Calculated properties

intermetallic Ti2Nb3Ni5 (P4/mmm, tetragonal) | HSE06 | unit-cell volume 137.3 Å³ | number of atoms in the cell 10 | volume per atom 13.73 Å³
Zn8S7Se (Pm, monoclinic) | Stillinger-Weber (force field) | unit-cell volume 324.1 Å³ | number of formula units Z 1
calcium iridium gallium nitride Ca2IrGaN (P4/mmm, tetragonal) | LDA | unit-cell volume 89.30 Å³ | number of formula units Z 1
intermetallic LuNb2Al4 (I4/mmm, tetragonal) | optB88-vdW | unit-cell volume 255.8 Å³ | number of formula units Z 2
potassium silver gold oxide K2AgAuO4 (Amm2, orthorhombic) | r2SCAN | unit-cell volume 301.9 Å³ | number of atoms in the cell 16
zinc zirconium nitride ZnZrN2 (Pna2_1, orthorhombic) | r2SCAN | unit-cell volume (Z = 4) 216.8 Å³
LiRu2CuO6 (R32) | MACE-MPA-0 (machine-learned potential) | unit-cell volume (hexagonal axes, 30 atoms) 306.5 Å³
SrZnO2 (strontium zinc oxide) (Cmcm, orthorhombic) | r2SCAN | unit-cell volume (Z = 4) 220.3 Å³